We ran DFT-r2SCAN on Rb4Zn3F10 (I4/mmm) and found that its energy above hull (E_hull) is 0.0 meV per atom, its cohesive energy per atom is 3.79 eV per atom and its density is 4.74 g/cm^3.

We ran r²SCAN+rVV10 on Ag1 Cl1 Cs4 I2 (P2/m) and found that its energy above hull (E_hull) is 104 meV per atom, its cohesive energy per atom is 2.70 eV per atom, its density is 3.77 g/cm^3 and its heat of formation with spin-orbit effects included is -1.375 eV per atom.

We ran r²SCAN+U on O7 Rb2 Sr1 U2 (I4/mmm) and found that its energy above hull (E_hull) is 15 meV per atom and its density is 6.54 g/cm^3.

We ran r²SCAN+U on Lu1 Np1 O4 (P4/mmm) and found that its energy above hull (E_hull) is 51 meV per atom and its density is 10.75 g/cm^3.

When Ag1 Na2 Pa1 Se4 (P2/m) is calculated with r²SCAN+rVV10, the energy above hull (E_hull) is 37 meV per atom, the cohesive energy per atom is 4.11 eV per atom, the density is 5.96 g/cm^3 and the heat of formation with spin-orbit effects included is -1.233 eV per atom.

When As1 Li2 Rb1 Se4 (I-42m) is calculated with r²SCAN+rVV10, the energy above hull (E_hull) is 9 meV per atom, the cohesive energy per atom is 3.13 eV per atom and the density is 3.86 g/cm^3.

We ran r²SCAN+rVV10 on Dy3 Er1 S8 Tl4 (R-3m) (remark: 4f levels left out) and found that its energy above hull (E_hull) is 0.0 meV per atom, its density is 7.03 g/cm^3 and its heat of formation with spin-orbit effects included is -1.703 eV per atom.

We ran r²SCAN+rVV10 on Ag3 In1 S4 Ti1 (P-43m) and found that its energy above hull (E_hull) is 172 meV per atom, its cohesive energy per atom is 3.84 eV per atom and its density is 4.54 g/cm^3.

When O9 Sr4 Ta2 (P-3c1) is calculated with DFT-r2SCAN, the energy above hull (E_hull) is 42 meV per atom, the cohesive energy per atom is 6.48 eV per atom, the density is 6.21 g/cm^3 and the heat of formation with spin-orbit effects included is -3.232 eV per atom.

We ran r²SCAN+rVV10 on Ge1 Se4 Tl4 (C2/c) and found that its energy above hull (E_hull) is 0.0 meV per atom, its cohesive energy per atom is 3.15 eV per atom, its density is 7.61 g/cm^3 and its heat of formation with spin-orbit effects included is -0.401 eV per atom. Experiment gives Ge1 Se4 Tl4 (phase not stated) a density of 7.644 g/cm³ (calculated from X-ray cell).

We ran r²SCAN+rVV10 on Cs2Li2CeS4 (C2/m) and found that its energy above hull (E_hull) is 0.0 meV per atom, its cohesive energy per atom is 4.14 eV per atom and its density is 3.88 g/cm^3.

We ran DFT-r2SCAN on Ba1 Mg1 Sn1 (P6₃/mmc) and found that its energy above hull (E_hull) is 91 meV per atom, its cohesive energy per atom is 2.94 eV per atom, its density is 4.38 g/cm^3 and its heat of formation with spin-orbit effects included is -0.610 eV per atom.

We ran r²SCAN+U on F7 K1 Ni2 Rb2 (I4/mmm) and found that its energy above hull (E_hull) is 0.0 meV per atom and its density is 4.28 g/cm^3.

When As2 Ba1 F12 (Pm-3m) is calculated with DFT-r2SCAN, the energy above hull (E_hull) is 57 meV per atom, the cohesive energy per atom is 3.90 eV per atom and the density is 3.32 g/cm^3.

We ran r²SCAN+U+rVV10 on SrCa2MnCl8 (P2/m) and found that its energy above hull (E_hull) is 39 meV per atom and its density is 2.60 g/cm^3.

We ran DFT-r2SCAN on Gd1 O4 Ru1 (C2/c) and found that its energy above hull (E_hull) is 51 meV per atom, its cohesive energy per atom is 5.81 eV per atom and its density is 7.27 g/cm^3.

We ran DFT-r2SCAN on Nb3 O24 P6 Sc1 (R3) and found that its energy above hull (E_hull) is 0.0 meV per atom, its cohesive energy per atom is 6.00 eV per atom and its density is 3.03 g/cm^3.

We ran DFT-r2SCAN on K3 O9 Pu2 Sc1 (P-3m1) and found that its energy above hull (E_hull) is 58 meV per atom, its cohesive energy per atom is 5.28 eV per atom, its density is 6.09 g/cm^3 and its heat of formation with spin-orbit effects included is -2.775 eV per atom.

We ran r²SCAN+rVV10 on C₁₉H₁₈FNO (P2₁) and found that its energy above hull (E_hull) is 186 meV per atom, its cohesive energy per atom is 5.06 eV per atom and its density is 1.35 g/cm^3.

When C₂₀H₁₃Br₂P (P-1) is calculated with r²SCAN+rVV10, the energy above hull (E_hull) is 219 meV per atom, the cohesive energy per atom is 5.25 eV per atom and the density is 1.79 g/cm^3.

When KCmS4 (P4/nbm) is calculated with DFT-r2SCAN, the energy above hull (E_hull) is 7 meV per atom, the cohesive energy per atom is 4.12 eV per atom, the density is 4.79 g/cm^3, the net magnetic moment is 0.00 μB per formula unit and the heat of formation with spin-orbit effects included is -1.367 eV per atom.

When MnSiO₃ clinopyroxene is calculated with r²SCAN+U, the energy above hull (E_hull) is 0.0 meV per atom and the density is 3.78 g/cm^3. Experiment gives MnSiO3 (P21/c) a density of 3.819 g/cm³ (primitive clinopyroxene).

We ran r²SCAN+rVV10 on K3AuSe2 (R-3c) and found that its energy above hull (E_hull) is 0.0 meV per atom, its cohesive energy per atom is 3.09 eV per atom, its density is 3.85 g/cm^3 and its heat of formation with spin-orbit effects included is -1.089 eV per atom.

We ran r²SCAN+rVV10 on rock-salt RbI (Fm-3m) and found that its energy above hull (E_hull) is 0.0 meV per atom, its cohesive energy per atom is 2.85 eV per atom, its density is 3.62 g/cm^3 and its heat of formation with spin-orbit effects included is -1.697 eV per atom. As measured, it has a cohesive energy of 124.6 kcal/mol, a density of 3.55 g/cm³ (cubic, 298 K) and a formation enthalpy of -81.04 kcal/mol (298 K).

When Ba1 Cu1 S2 Se1 Y1 (Cmcm) is calculated with DFT-r2SCAN, the energy above hull (E_hull) is 21 meV per atom, the cohesive energy per atom is 5.00 eV per atom and the density is 4.89 g/cm^3.

When Hg1 I8 Li6 (Fm-3m) is calculated with r²SCAN+rVV10, the energy above hull (E_hull) is 13 meV per atom, the cohesive energy per atom is 2.62 eV per atom, the density is 4.87 g/cm^3 and the heat of formation with spin-orbit effects included is -1.132 eV per atom.

When As4 Ca2 Li4 Th1 (Immm) is calculated with DFT-r2SCAN, the energy above hull (E_hull) is 22 meV per atom, the cohesive energy per atom is 3.74 eV per atom, the density is 4.72 g/cm^3 and the heat of formation with spin-orbit effects included is -1.201 eV per atom.

When C₂₁H₁₆N₂ (P-1) is calculated with r²SCAN+rVV10, the energy above hull (E_hull) is 196 meV per atom, the cohesive energy per atom is 5.32 eV per atom and the density is 1.35 g/cm^3.

We ran r²SCAN+U on F12 K5 Ti2 (P1) and found that its energy above hull (E_hull) is 38 meV per atom and its density is 2.55 g/cm^3.

We ran r²SCAN+rVV10 on C₁₀H₄F₄O₂ (P-1) and found that its energy above hull (E_hull) is 611 meV per atom, its cohesive energy per atom is 5.05 eV per atom and its density is 1.74 g/cm^3.

When Li4Mn(BO3)2 (Pnnm) is calculated with r²SCAN+U, the energy above hull (E_hull) is 11 meV per atom and the density is 2.76 g/cm^3.

We ran r²SCAN+rVV10 on As3 Ba6 Br2 I1 (C2/m) and found that its energy above hull (E_hull) is 6 meV per atom, its cohesive energy per atom is 4.09 eV per atom, its density is 4.71 g/cm^3 and its heat of formation with spin-orbit effects included is -1.838 eV per atom.